Ac1 K1 Po2 (P4/mmm) by r2SCAN+rVV10 -> volume of the unit cell 153.4 Å³, number of atoms in the cell 4
Fe6IrGa (R-3m) by PET-OMat-S (machine-learned potential) -> volume of the unit cell (hexagonal axes) 297.0 Å³, number of formula units Z 3
C4 Mo1 Ti4 W1 (Pm) by TM -> volume of the conventional unit cell 115.4 Å³, number of formula units Z 1
Ag1 Bi1 Cs2 (Cmcm) by PET-OMat-S (machine-learned potential) -> conventional cell volume (16 atoms) 743.3 Å³
B4 Ni2 Ta1 (Immm) by r2SCAN+rVV10 -> volume of the conventional unit cell 119.4 Å³, number of formula units Z 2
chromatite (calcium chromate) by PET-OMAD-S (machine-learned potential) -> conventional cell volume 323.4 Å³, number of atoms in the cell 24
Li2CrO4 (I-42d) by r2SCAN -> conventional cell volume 322.6 Å³, number of formula units Z 4
Ga1 Sr3 (P4/mmm) by HSE06 -> conventional cell volume 169.6 Å³, number of formula units Z 1, volume per atom 42.41 Å³
Mg3 Nd1 (Fm-3m) by r2SCAN -> conventional cell volume (Z = 4) 405.6 Å³
Si1 Sn1 Ti2 (I-4m2) by PET-OMat-S (machine-learned potential) -> cell volume 137.0 Å³, number of formula units Z 2
S1 Se1 Zn2 (P3m1) by PBEsol+D3(BJ) -> unit cell volume 247.9 Å³, number of formula units Z 3, volume per atom 20.66 Å³
In1 Li2 Sc1 (P6₃/mmc) by r2SCAN -> volume of the unit cell (Z = 2) 144.4 Å³
scacchite (manganese(II) chloride) by rev-vdW-DF2 (remark: not the ground state) -> unit cell volume (hexagonal axes, Z = 3) 201.8 Å³
Cd2 Mg1 O4 Zn1 (Pm) by PBE0-1/3 -> cell volume (8 atoms) 110.2 Å³
2H delafossite silver cobalt oxide by PBEsol -> unit-cell volume 85.55 Å³, number of formula units Z 2, volume per atom 10.69 Å³
Ru2 Si2 Sr1 (I4/mmm) by r2SCAN+D3(BJ) -> unit-cell volume (Z = 2) 178.6 Å³, volume per atom 17.86 Å³
wurtzite indium antimonide (P6₃mc) by TPSS -> unit-cell volume (Z = 2) 143.6 Å³, volume per atom 35.90 Å³
AuIn3P2Te2 (P-4m2) by PBEsol -> conventional cell volume 230.9 Å³, number of atoms in the cell 8
Co1 Ru7 (P-6m2) by r2SCAN -> conventional cell volume (8 atoms) 105.4 Å³, volume per atom 13.18 Å³
InGaAlN3 (P3m1) by PBEsol -> volume of the conventional unit cell 148.4 Å³, number of formula units Z 2
Hg1 Se1 Sn1 (P3m1) by PBEsol -> cell volume V (3 atoms) 78.38 Å³
CuSiSbS (R3m) by r2SCAN -> cell volume V (hexagonal axes, 12 atoms) 262.5 Å³
Cu2 Hf3 Pd1 Zn3 (P-62m) by PBEsol -> unit cell volume 140.6 Å³, number of formula units Z 1, volume per atom 15.62 Å³
Ag1 Pt2 S2 Se1 (C2/m) by r2SCAN+rVV10 -> cell volume V (Z = 4) 455.5 Å³
La2 N1 Sc2 Si2 (I4/mmm) by HSE06 -> cell volume (Z = 2) 304.8 Å³
Cd3Zn2S4Se (R3m) by MACE-MPA-0 (machine-learned potential) -> unit cell volume (hexagonal axes) 733.8 Å³, number of formula units Z 3
Ba1 Pb1 Sn2 (P4/mmm) by r2SCAN -> unit cell volume (Z = 1) 126.4 Å³, volume per atom 31.61 Å³
Nb1 V4 W1 (F-43m) by OFR2 -> cell volume (24 atoms) 345.1 Å³
Be1 H3 K1 (C2/m) by HSE06 -> unit cell volume (Z = 4) 273.8 Å³, volume per atom 13.69 Å³
Ag1 Cu2 P1 S4 (I-42m) by MACE-MPA-0 (machine-learned potential) -> cell volume V (Z = 2) 301.7 Å³
Al1 Cu2 Rh1 (I4/mmm) by r2SCAN+rVV10 -> volume of the conventional unit cell 100.1 Å³, number of formula units Z 2
Ag1 Al5 Se8 (F-43m) by PBE -> unit cell volume 1257 Å³, number of formula units Z 4